Simulation summary

ordered Ga$_{0.75}$Al$_{0.25}$P$_{0.25}$As$_{0.75}$ (R3m), +1.2% biaxial strain parallel to (11$\bar{2}$0) by HSE => perpendicular strain ε$_⊥$ along the (11$\bar{2}$0) normal -0.602 %